## Cu3SbS4 (famatinite, I-42m, Z = 2, 300 K)
Experimental results
volume of the conventional unit cell: 311.8 Å³, or 19.49 Å³ per atom